DFT results

Cu2Sr3Si3 (Amm2)
functional: r²SCAN
remark: the magnetic order is undecided
total magnetic moment per formula unit: 0.49 μB

CrAs2 (Pa-3)
functional: PBEsol+SOC
remark: another spin order may be lower
magnetic moment per formula unit: 2.71 μB

FeSc2C2 (C2/m)
functional: r²SCAN
total magnetic moment: 0.00 μB per formula unit

VNa2I4 (I41/amd)
functional: r²SCAN+U+rVV10
net moment: 0.00 μB/formula unit

iron triantimonide (FeSb3) (R-3c)
functional: PBE
magnetic moment: 1.0 μB/formula unit

CsRuCl3 (Pm-3m)
functional: r²SCAN+rVV10
total magnetic moment: 1.64 μB/formula unit

MnPb2Se2Te (P3m1)
functional: WC
remark: another spin order may be lower
net magnetic moment: 5.00 μB per formula unit

Bi2CaO6 (P-31m)
functional: r²SCAN+rVV10
magnetic moment per formula unit: 0.00 μB